Within r2SCAN, B2 YZn (No. 221) (remark: without LO-TO splitting) is found to have a highest Γ-point phonon frequency of 148 cm^-1.
NaHgBi (P63/mmc) was studied in r2SCAN, where its crystallographic density D_x equals 7.56 g/cm³, its E_coh equals 1.48 eV per atom and its density of states at the Fermi level equals 0.06 per eV per atom.
Within r2SCAN, SrHgO2 (No. 166) (ε_biax = +1.5% in the (0001) plane) is found to have a unit-cell edge length a of 3.898 Å, a unit cell dimension c of 19.03 Å, a crystallographic density D_x of 6.372 g/cm³, a ⟨d_NN⟩ of 2.124 Å, a minimum first-shell distance around Sr of 2.544 Å and a maximum distance from Sr to its first-shell neighbors of 2.544 Å.
Within PBEsol+DMFT at 600 K with a fixed double counting, paramagnetic, FePd2Te2 (No. 72) (double counting: fixed, kelvin: 600) is found to have a band gap of the paramagnetic state from DMFT of 0.0 eV, a largest screened local moment along one axis from paramagnetic DMFT of 2.2 μ_B and a largest equal-time local moment along one axis in DMFT of 2.58 μ_B.
KNa2CuO2 (No. 107) was studied in r2SCAN+rVV10, where its crystallographic density D_x equals 3.03 g/cm³, its ΔE vs. competing phases equals 6 meV per atom and its E_coh equals 3.42 eV per atom.
Within PET-OMAD-S (machine-learned potential), Pb2ZnTe3 (No. 164) is found to have a wavenumber of the lowest-lying optical phonon at the Brillouin zone centre (negative if imaginary) of 15.89 cm^-1.
NaBa2BrO6 (No. 225) was studied in r2SCAN, where its net spin moment equals 0.00 Bohr magnetons per atom.
BaTl2Ga2 (No. 139) was studied in r2SCAN, where its net spin moment equals 0.00 Bohr magnetons per atom.
Within r2SCANh, Si2SeS3 (No. 22) is found to have a calculated electronic band gap of 2.73 eV.
anatase TiO2 (I41/amd) (temperature: 300) was studied in r2SCAN, where its max. principal κ_L (300 K, BTE, r2SCAN) equals 11.99 W/mK, its lattice thermal conductivity along the least conductive direction at 300 K (BTE, r2SCAN) equals 7.26 W/mK, its anisotropy factor κ_lat(max)/κ_lat(min) at T = 300 K from the BTE with the r2SCAN meta-GGA equals 1.65, its lattice contribution to the thermal conductivity at 300 K (directional average, single isotope per element, r2SCAN + BTE) equals 10.44 W/mK, its average phonon broadening relative to mode frequency at 300 K from the BTE with the r2SCAN functional equals 3.8 % and its relative coherence contribution to the lattice thermal conductivity at 300 K (BTE, r2SCAN) equals 6 %.
Neutral In on the Al site (In_Al) (site 1 of 2) in InGaAl2O6 (No. 146) (40-atom supercell) was studied in PBEsol, where its mean outward relaxation of the nearest neighbours around the defect equals 0.160 Å and its displacement d_max of the most displaced host atom equals 0.224 Å.
Within r2SCAN, ScNbB4 (No. 191) (wavelength: 633, thickness: 10) is found to have a lowest of the three principal plasma energies of 3.63 eV, a plasma frequency anisotropy ω_p,mid/ω_p,max along the principal axes of 1, a R at 633 nm of 55 %, a localised surface plasmon Q factor (−ε_1/ε_2) for 633 nm light of 0.00, a CIE L* of 78 and an a* (CIE 1976 L*a*b*) of 0.00.